DFT results

When Sr$_{5}$CaO$_{6}$ in C2/m is calculated with hybrid DFT (HSE06), the lattice thermal conductivity in its best direction at 300 K by the Boltzmann equation in HSE06 is 6.54 W/(m K).
We ran hybrid DFT (HSE06) on PdPtS2 in P42/m and found that its lattice thermal conductivity in its best direction at 300 K by the Boltzmann equation in HSE06 is 32.17 W/(m K).
We ran hybrid DFT (HSE06) on TaSbO$_{5}$ in P$\bar{1}$ (temperature: 300) and found that its lattice thermal conductivity in its best direction at 300 K by the Boltzmann equation in HSE06 is 19.99 W/(m K), its mean lattice thermal conductivity with one isotope of each element at 300 K by the Boltzmann equation in HSE06 is 16.27 W/(m K), its share of the heat-carrying phonons' scattering that is by four-phonon collisions at 300 K by the Boltzmann equation in HSE06 is 3.0 %, its free path beyond which half of the heat is carried at 300 K by the Boltzmann equation in HSE06 is 89.2 nm, its lattice thermal conductivity along a at 300 K by the Boltzmann equation in HSE06 is 14.06 W/(m K) and its lattice thermal conductivity along b at 300 K by the Boltzmann equation in HSE06 is 14.08 W/(m K).
We ran hybrid DFT (HSE06) on SrGeTeO6 in P312 (temperature: 300) and found that its lattice thermal conductivity in its best direction at 300 K by the Boltzmann equation in HSE06 is 12.45 W/(m K), its mean lattice thermal conductivity with one isotope of each element at 300 K by the Boltzmann equation in HSE06 is 10.31 W/(m K), its share of the heat-carrying phonons' scattering that is by four-phonon collisions at 300 K by the Boltzmann equation in HSE06 is 5.2 %, its free path beyond which half of the heat is carried at 300 K by the Boltzmann equation in HSE06 is 36.6 nm, its lattice thermal conductivity along a at 300 K by the Boltzmann equation in HSE06 is 12.45 W/(m K) and its lattice thermal conductivity along b at 300 K by the Boltzmann equation in HSE06 is 12.45 W/(m K).
When ceria (cerium dioxide) in Fm$\bar{3}$m (temperature: 300) is calculated with hybrid DFT (HSE06), the lattice thermal conductivity in its best direction at 300 K by the Boltzmann equation in HSE06 is 13.36 W/(m K), the mean lattice thermal conductivity with one isotope of each element at 300 K by the Boltzmann equation in HSE06 is 13.38 W/(m K), the share of the heat-carrying phonons' scattering that is by four-phonon collisions at 300 K by the Boltzmann equation in HSE06 is 5.2 %, the free path beyond which half of the heat is carried at 300 K by the Boltzmann equation in HSE06 is 7.3 nm, the lattice thermal conductivity along a at 300 K by the Boltzmann equation in HSE06 is 13.36 W/(m K) and the lattice thermal conductivity along b at 300 K by the Boltzmann equation in HSE06 is 13.36 W/(m K). Experiment gives CeO2 (Fm-3m) a thermal conductivity of 11.5 W/(m K) (ceramic, 311 K, bulk density 6.20 g/cm3, not fully dense).